[r2SCAN+rVV10] orthorhombic ordered InBr₀.₂₅Cl₀.₇₅ (space group Pmn2₁): field gradient Vzz (Br) = 3.52 ×10²¹ V/m², field gradient's asymmetry (Br) = 0.09, quadrupole coupling size (Br) = 26.3 MHz, highest NQR line (Br) = 13.2 MHz